{"compound": "BiInSnBr6", "space_group": "P-31c", "method": "r2SCAN+rVV10", "mean Bader basin volume (Bi) [Å³]": 22.2, "mean Bader basin volume (In) [Å³]": 30.9, "mean Bader basin volume (Sn) [Å³]": 23.7, "mean Bader basin volume (Br) [Å³]": 41.1}
{"compound": "Cs3KRu2O8", "space_group": "P-3m1", "method": "r²SCAN", "mean Bader basin volume (Cs) [Å³]": 35.4, "mean Bader basin volume (K) [Å³]": 18.7, "mean Bader basin volume (Ru) [Å³]": 12.8, "mean Bader basin volume (O) [Å³]": 18.6}
{"compound": "SrPb2As2", "space_group": "R-3m", "method": "r2SCAN+rVV10", "mean Bader basin volume (Sr) [Å³]": 19.7, "mean Bader basin volume (Pb) [Å³]": 30.9, "mean Bader basin volume (As) [Å³]": 34.1}
{"compound": "NaFeTiO4", "space_group": "Pmc21", "method": "r2SCAN+U", "mean Bader basin volume (Na) [Å³]": 7.6, "mean Bader basin volume (Fe) [Å³]": 7.7, "mean Bader basin volume (Ti) [Å³]": 6.8, "mean Bader basin volume (O) [Å³]": 12.8}
{"compound": "Y2Pd4AlSn", "space_group": "P-3m1", "method": "r²SCAN", "mean Bader basin volume (Y) [Å³]": 15.1, "mean Bader basin volume (Pd) [Å³]": 23.1, "mean Bader basin volume (Al) [Å³]": 11.8, "mean Bader basin volume (Sn) [Å³]": 21.5}
{"compound": "Sr2WO5", "space_group": "Pnma", "method": "r²SCAN", "mean Bader basin volume (Sr) [Å³]": 16.3, "mean Bader basin volume (W) [Å³]": 8.6, "mean Bader basin volume (O) [Å³]": 13.7}
{"compound": "C40H24F4N2O8Rh2", "space_group": "P-1", "method": "r2SCAN+rVV10", "mean Bader basin volume (N) [Å³]": 12.9, "mean Bader basin volume (H) [Å³]": 6.5, "mean Bader basin volume (Rh) [Å³]": 13.1, "mean Bader basin volume (C) [Å³]": 10.3, "mean Bader basin volume (O) [Å³]": 14.7, "mean Bader basin volume (F) [Å³]": 16.0}
{"compound": "HgInGaCl4", "space_group": "C2/m", "method": "r2SCAN+rVV10", "mean Bader basin volume (Hg) [Å³]": 42.3, "mean Bader basin volume (In) [Å³]": 27.8, "mean Bader basin volume (Ga) [Å³]": 10.9, "mean Bader basin volume (Cl) [Å³]": 33.6}
{"compound": "La5Ir2Ge5", "space_group": "C2/m", "method": "r²SCAN", "mean Bader basin volume (La) [Å³]": 23.0, "mean Bader basin volume (Ir) [Å³]": 25.4, "mean Bader basin volume (Ge) [Å³]": 27.0}
{"compound": "Ce2SnO2", "space_group": "I4/mmm", "method": "r²SCAN", "mean Bader basin volume (Ce) [Å³]": 19.7, "mean Bader basin volume (Sn) [Å³]": 42.6, "mean Bader basin volume (O) [Å³]": 12.7}
{"compound": "RhPd3Cu12", "space_group": "P4/mmm", "method": "r²SCAN", "mean Bader basin volume (Rh) [Å³]": 15.6, "mean Bader basin volume (Pd) [Å³]": 15.6, "mean Bader basin volume (Cu) [Å³]": 11.2}
{"compound": "Mg14TiCu", "space_group": "P-6m2", "method": "r²SCAN", "mean Bader basin volume (Mg) [Å³]": 16.3, "mean Bader basin volume (Ti) [Å³]": 67.6, "mean Bader basin volume (Cu) [Å³]": 40.1}
{"compound": "C8H18N2S", "space_group": "P-1", "method": "r2SCAN+rVV10", "mean Bader basin volume (C) [Å³]": 8.7, "mean Bader basin volume (H) [Å³]": 7.0, "mean Bader basin volume (N) [Å³]": 15.8, "mean Bader basin volume (S) [Å³]": 17.9}
{"compound": "Sr2SnTe2S2", "space_group": "P21/m", "method": "r2SCAN+rVV10", "mean Bader basin volume (Sr) [Å³]": 20.1, "mean Bader basin volume (Sn) [Å³]": 20.1, "mean Bader basin volume (Te) [Å³]": 44.8, "mean Bader basin volume (S) [Å³]": 30.7}
{"compound": "Sc2Co12As7", "space_group": "P-6", "method": "r²SCAN", "mean Bader basin volume (Sc) [Å³]": 10.8, "mean Bader basin volume (Co) [Å³]": 11.3, "mean Bader basin volume (As) [Å³]": 16.0}
{"compound": "FePd2F8", "space_group": "C2/m", "method": "r2SCAN+U", "mean Bader basin volume (Fe) [Å³]": 7.3, "mean Bader basin volume (Pd) [Å³]": 13.8, "mean Bader basin volume (F) [Å³]": 13.2}
{"compound": "Ba2SrZn9", "space_group": "R-3m", "method": "r²SCAN", "mean Bader basin volume (Ba) [Å³]": 28.6, "mean Bader basin volume (Sr) [Å³]": 21.6, "mean Bader basin volume (Zn) [Å³]": 21.1}
{"compound": "Sc3Ni3In", "space_group": "Cmcm", "method": "r²SCAN", "mean Bader basin volume (Sc) [Å³]": 11.8, "mean Bader basin volume (Ni) [Å³]": 20.3, "mean Bader basin volume (In) [Å³]": 22.6}
{"compound": "ScTiPdPt", "space_group": "F-43m", "method": "r²SCAN", "mean Bader basin volume (Sc) [Å³]": 9.9, "mean Bader basin volume (Ti) [Å³]": 10.5, "mean Bader basin volume (Pd) [Å³]": 21.1, "mean Bader basin volume (Pt) [Å³]": 25.3}
{"compound": "Ag3RuO3F3", "space_group": "R3", "method": "r²SCAN", "mean Bader basin volume (Ag) [Å³]": 17.4, "mean Bader basin volume (Ru) [Å³]": 9.7, "mean Bader basin volume (O) [Å³]": 11.8, "mean Bader basin volume (F) [Å³]": 12.0}
{"compound": "Na3BN2", "space_group": "P21/c", "method": "r²SCAN", "mean Bader basin volume (Na) [Å³]": 9.1, "mean Bader basin volume (B) [Å³]": 4.0, "mean Bader basin volume (N) [Å³]": 25.1}
{"compound": "Cr2TiSe6", "space_group": "C2/m", "method": "r2SCAN+rVV10", "mean Bader basin volume (Cr) [Å³]": 10.1, "mean Bader basin volume (Ti) [Å³]": 9.4, "mean Bader basin volume (Se) [Å³]": 27.2}
{"compound": "SrLaAlS4", "space_group": "P21/m", "method": "r²SCAN", "mean Bader basin volume (Sr) [Å³]": 19.5, "mean Bader basin volume (La) [Å³]": 21.1, "mean Bader basin volume (Al) [Å³]": 4.8, "mean Bader basin volume (S) [Å³]": 32.0}
{"compound": "Sr3Fe2RuO9", "space_group": "P4/mmm", "method": "r2SCAN+U", "mean Bader basin volume (Sr) [Å³]": 15.6, "mean Bader basin volume (Fe) [Å³]": 7.0, "mean Bader basin volume (Ru) [Å³]": 9.4, "mean Bader basin volume (O) [Å³]": 12.1}